Calculated properties

compound, symmetry, functional, result
V2F7, C2/c, r²SCAN+U, minimum V–F interatomic distance 1.74 angstrom
ScTi5N4, "C2/m, no. 12", r2SCAN meta-GGA, minimum Ti–N interatomic distance 2.06 angstrom; minimum Sc–N interatomic distance 2.14 angstrom
Ba3Ru2IrO9, "R-3m, no. 166", r2SCAN meta-GGA, minimum Ru–O interatomic distance 1.99 angstrom; minimum Ir–O interatomic distance 2.03 angstrom; minimum Ba–O interatomic distance 2.88 angstrom
CrZn3, "Cmcm, no. 63", r2SCAN meta-GGA, Zn–Zn nearest-neighbor distance 2.67 angstrom; minimum Cr–Zn interatomic distance 2.69 angstrom
Zr3Zn5, Amm2, r2SCAN meta-GGA, Zn–Zn nearest-neighbor distance 2.54 angstrom; minimum Zr–Zn interatomic distance 2.76 angstrom
BaSrRhIn, "R3m, no. 160", r²SCAN+rVV10, minimum Rh–In interatomic distance 2.65 angstrom; minimum Sr–In interatomic distance 3.33 angstrom; minimum Ba–Rh interatomic distance 3.43 angstrom
K4AgMg3F12, "Im-3m, no. 229", r2SCAN meta-GGA, minimum Mg–F interatomic distance 1.92 angstrom; minimum Ag–F interatomic distance 2.16 angstrom; minimum K–F interatomic distance 2.89 angstrom
LaBiO3, "R-3, no. 148", r2SCAN meta-GGA, minimum Bi–O interatomic distance 2.19 angstrom; minimum La–O interatomic distance 2.37 angstrom